First-principles data

Q: What does Boltzmann equation in r2SCAN, with C's mass set to 14 give for AlSiCN (R3m) (temperature: 300, grain: 20, mass of: C, mass: 14.0)?
A: The mean lattice thermal conductivity in grains of 20 nm at 300 K by the Boltzmann equation in r2SCAN, with one element's mass changed is 32.79 W/(m K).